r2SCAN gives a (101)-oriented surface of tetragonal CePd2As2 (I4/mmm) (terminated by As over Pd) a mean tensile surface stress (τ11 + τ22)/2 of 1.0 N/m.